DFT results

1. orthorhombic Sc2Te3 (001) covered by hexagonal Ru (0001): r2SCAN+rVV10 (remark: this method failed a lab check: work of separation) work of separation 1.83 J m-2
2. Pm-3m YZn(110) on P63mc GaN(11-20): r2SCAN+rVV10 (remark: this method failed a lab check: work of separation) work of separation 2.29 J m-2